Compound & Space group & Functional & Remark & Result & experiment \\
\hline
EuZnGeS$_{4}$ & Fddd & DFT (r2SCAN) & - & E$_{hull}$ 46 meV per atom; cohesive energy per atom 3.89 eV atom⁻¹; DOS at E$_{F}$ 0.43 per eV per atom; Sommerfeld parameter γ from the bare DOS at E$_{F}$ 7.14 mJ/(mol K²); theoretical density 4.35 g/cc & EuZnGeS4 (orthorhombic): density 4.305 g/cm³ (single crystal, from X-ray cell) \\
LaRuIrP$_{2}$ & P4/nmm & DFT (r2SCAN) & - & E$_{hull}$ 0.0 meV per atom; cohesive energy per atom 5.99 eV atom⁻¹; DOS at E$_{F}$ 0.29 per eV per atom; Sommerfeld parameter γ from the bare DOS at E$_{F}$ 3.40 mJ/(mol K²); theoretical density 9.66 g/cc; formation energy per atom including spin-orbit coupling -1.158 eV atom⁻¹ & - \\
Sr$_{2}$Pt$_{4}$SnSb$_{3}$ & P$\bar{4}$m2 & DFT (r2SCAN) & - & E$_{hull}$ 17 meV per atom; cohesive energy per atom 4.58 eV atom⁻¹; DOS at E$_{F}$ 0.46 per eV per atom; Sommerfeld parameter γ from the bare DOS at E$_{F}$ 10.9 mJ/(mol K²); theoretical density 10.29 g/cc; formation energy per atom including spin-orbit coupling -0.825 eV atom⁻¹ & - \\
Hf$_{2}$CrIn & P4/mmm & DFT (r2SCAN) & - & E$_{hull}$ 104 meV per atom; cohesive energy per atom 4.71 eV atom⁻¹; DOS at E$_{F}$ 0.50 per eV per atom; Sommerfeld parameter γ from the bare DOS at E$_{F}$ 4.76 mJ/(mol K²); theoretical density 11.43 g/cc; formation energy per atom including spin-orbit coupling -0.066 eV atom⁻¹ & - \\
Sc$_{2}$Pd$_{8}$Si & Immm & DFT (r2SCAN) & - & E$_{hull}$ 107 meV per atom; cohesive energy per atom 4.88 eV atom⁻¹; DOS at E$_{F}$ 0.27 per eV per atom; Sommerfeld parameter γ from the bare DOS at E$_{F}$ 7.2 mJ/(mol K²); theoretical density 9.28 g/cc & - \\
ErTl & Pm$\bar{3}$m & DFT (r2SCAN) & 4f levels left out & E$_{hull}$ 21 meV per atom; DOS at E$_{F}$ 0.72 per eV per atom; Sommerfeld parameter γ from the bare DOS at E$_{F}$ 3.38 mJ/(mol K²); theoretical density 11.81 g/cc; formation energy per atom including spin-orbit coupling -0.457 eV atom⁻¹ & - \\
MgRuAl & I4mm & DFT (r2SCAN) & - & E$_{hull}$ 106 meV per atom; cohesive energy per atom 4.24 eV atom⁻¹; DOS at E$_{F}$ 0.36 per eV per atom; Sommerfeld parameter γ from the bare DOS at E$_{F}$ 2.55 mJ/(mol K²); theoretical density 5.48 g/cc & - \\
Ti$_{2}$Ir$_{5}$AlB$_{2}$ & P4/mbm & DFT (r2SCAN) & - & E$_{hull}$ 71 meV per atom; cohesive energy per atom 6.92 eV atom⁻¹; DOS at E$_{F}$ 0.41 per eV per atom; Sommerfeld parameter γ from the bare DOS at E$_{F}$ 9.6 mJ/(mol K²); theoretical density 14.35 g/cc; formation energy per atom including spin-orbit coupling -0.798 eV atom⁻¹ & - \\
Ti3Ni3PdAs4 & Pm & DFT (r2SCAN) & - & E$_{hull}$ 16 meV per atom; cohesive energy per atom 4.71 eV atom⁻¹; DOS at E$_{F}$ 0.19 per eV per atom; Sommerfeld parameter γ from the bare DOS at E$_{F}$ 4.8 mJ/(mol K²); theoretical density 7.28 g/cc & - \\
Y$_{2}$Cu$_{16}$Zn & R3m & DFT (r2SCAN) & - & E$_{hull}$ 10 meV per atom; cohesive energy per atom 3.92 eV atom⁻¹; DOS at E$_{F}$ 0.44 per eV per atom; Sommerfeld parameter γ from the bare DOS at E$_{F}$ 19.8 mJ/(mol K²); theoretical density 8.15 g/cc & - \\
CaIr$_{2}$GaSi & P4/nmm & DFT (r2SCAN) & - & E$_{hull}$ 0.0 meV per atom; cohesive energy per atom 5.67 eV atom⁻¹; DOS at E$_{F}$ 0.29 per eV per atom; Sommerfeld parameter γ from the bare DOS at E$_{F}$ 3.45 mJ/(mol K²); theoretical density 10.07 g/cc; formation energy per atom including spin-orbit coupling -0.877 eV atom⁻¹ & - \\
La2Pd3Al4Ge & P-4m2 & DFT (r2SCAN) & - & E$_{hull}$ 82 meV per atom; cohesive energy per atom 4.66 eV atom⁻¹; DOS at E$_{F}$ 0.59 per eV per atom; Sommerfeld parameter γ from the bare DOS at E$_{F}$ 13.8 mJ/(mol K²); theoretical density 6.50 g/cc & - \\